First-principles data

P1 Rh3 Y1 [I4mm, #107], (112) surface plane | the study of adsorption in HSE06 (starting from r²SCAN's structures) | H adsorption energy (HSE06): -0.869 eV